DFT results

[HSE06] CuMo5Nb6 [Immm], (001) face, 20.2 Å film: theoretical VBM–CBM gap = 0.00 eV
[LDA] CsCl-type rhodium aluminide: atomic volume = 12.8 Å³ per atom
[r2SCAN+rVV10] α-elemental iron, (100) face: specific surface energy = 2.67 J m-2 [experimental value: Fe (bcc, Im-3m): mean surface energy = 2.1 J/m²]
[r2SCAN with HSE06 band edges] OI-hafnium(IV) oxide, F(O), site 8c at 0.13 0.71 0.37, in the growth that favours it most: charge-state +1 formation energy (E_F at the VB maximum) = -4.50 eV, charge-state -1 formation energy (E_F at the VB maximum) = 6.71 eV
[r2SCAN+U] Mo2O2(PO4)(P2O7) [Cc]: formation energy = -2.22 eV atom⁻¹
[r²SCAN] FePt8Cu2 [C2/m]: shear modulus = 76.3 GPa, modulus of elasticity in tension = 207 GPa, Poisson ratio = 0.36, ρ_calc = 18.2 g/cm³, bulk modulus under hydrostatic loading = 239 GPa, universal anisotropy index (5G_V/G_R + K_V/K_R − 6) = 0.65
[r2SCAN with HSE06 band edges] Rb2CdSe2O6 [R-3m], In(Cd), in the growth that favours it most: defect formation enthalpy with the Fermi energy at midgap = 0.23 eV
[PBEsol] Na2FeC5N6H4O3 [Pnnm], -3% biaxial strain in the (001) plane, other dimensions held: mean nearest-neighbour (NN) spacing = 1.253 Å, shortest bond length from Na to its first coordination sphere = 2.413 Å, first-shell Na bond distance (max.) = 2.479 Å
[r2SCAN with HSE06 band edges] IrBiS [P213], O(S), in the growth that favours it most (remark: further charges may be stable): defect formation enthalpy with the Fermi energy at midgap = 1.79 eV
[MACE-MPA-0 (machine-learned potential)] MgNb2O6 (magnesium metaniobate) [C2/m], on the lattice of MgV2O6: lowest ω_opt(Γ) (< 0 if imaginary) = 85.37 cm⁻¹
[r2SCAN+rVV10] amorphous Ge19Se47S22Te12 (remark: a learned potential made the glass): constant-volume specific heat (harmonic approximation, 100 K) = 0.221 J g⁻¹ K⁻¹, constant-volume specific heat (harmonic approximation, 150 K) = 0.268 J g⁻¹ K⁻¹, constant-volume specific heat (harmonic approximation, 200 K) = 0.293 J g⁻¹ K⁻¹, constant-volume specific heat (harmonic approximation, 250 K) = 0.308 J g⁻¹ K⁻¹, constant-volume specific heat (harmonic approximation, 300 K) = 0.317 J g⁻¹ K⁻¹, constant-volume specific heat (harmonic approximation, 400 K) = 0.326 J g⁻¹ K⁻¹
[r²SCAN] FeSr3N3 [Cmcm]: Sr-projected mean phonon frequency = 133 cm⁻¹, Fe-projected mean phonon frequency = 264 cm⁻¹, N-projected mean phonon frequency = 388 cm⁻¹
[PBEsol+D3(BJ)] CuCNTe [R3m]: formation energy = 0.49 eV atom⁻¹
[HSE06] Li2AgSnF8 [Cmmm]: theoretical E_g (direct) = 3.08 eV, theoretical fundamental gap including spin–orbit effects = 3.04 eV
[r²SCAN] tantalum-aluminum metallic glass (50 at.% Ta and 50 at.% Al) (remark: a learned potential made the glass; some cells are partly ordered): Kubo-Greenwood resistivity at 300 K = 207 μΩ·cm
[r2SCAN+U+rVV10] CoAgCaCl5 [C2/c]: electric field gradient (EFG) V_zz at cobalt nuclei = 1.43 ×10²¹ V/m², EFG asymmetry parameter η at the Co site = 0.79, absolute value of the nuclear quadrupole coupling constant of cobalt = 14.6 MHz, highest zero-field quadrupole resonance frequency of the Co nuclei = 2.91 MHz
[r²SCAN] Ac2(CN2)NI [Cmmm]: N 2p orbital occupancy per atom = 3.8, occupied N 2p band center relative to the valence band maximum = -3.00 eV, I 5p orbital occupancy per atom = 5.1, occupied I 5p band center relative to the valence band maximum = -3.15 eV
[r2SCAN+U] Mo3YBa4O12 [Immm]: C44 = 79.0 GPa, C55 = 74.6 GPa, C66 = 71.0 GPa
[r²SCAN] OsSr2O5 [Pnma]: maximum spin moment within an atomic sphere = 0.69 μB, total energy of the lowest non-AM ordering minus that of the lowest AM ordering = -41 meV per magnetic atom
[r2SCAN+D3(BJ)-ATM] ordered InAs0.875Sb0.125 [P-4m2], +1.2% biaxial strain in the (001) plane: strain-induced change in total energy = 1.768 meV/atom, average in-plane stress (σ_xx + σ_yy)/2 (tensile > 0) = 0.811 GPa
[HSE06] AuCoTe4 [C2/m]: theoretical fundamental gap including spin–orbit effects = 0.00 eV
[r2SCAN+rVV10] C6H6BNO4 [P21/c]: E above hull = 405 meV/atom, cohesive energy of the solid = 5.06 eV atom⁻¹, ρ_calc = 1.60 g/cm³
[r²SCAN] InAu2Ba [Pnma]: width of the hyperbolic region = 0.00 eV, mean imaginary dielectric constant ε₂ due to interband transitions at wavelengths of 800 to 2500 nm = 41
[HSE06] wurtzite GaN [P63mc], Ge on Ga's site next to a vacancy of N: binding energy (Ge(Ga)^1+ + v(N)^1+ -> (Ge(Ga)-v(N))^2+, energy released on pairing) = -0.54 eV, binding energy (Ge(Ga)^1+ + v(N)^0 -> (Ge(Ga)-v(N))^1+, energy released on pairing) = 0.36 eV, binding energy (Ge(Ga)^1+ + v(N)^1- -> (Ge(Ga)-v(N))^0, energy released on pairing) = 1.08 eV